Calculated properties

With SevenNet-0 (machine-learned potential), we obtain for WGeSi in I4mm, #107 a unit cell volume (Z = 2) of 87.01 Å³.

Calculations on PdPtCo6 in P4/mmm, #123 with PBEsol yield a unit cell volume (Z = 1) of 93.14 Å³ and a volume per atom of 11.64 Å³.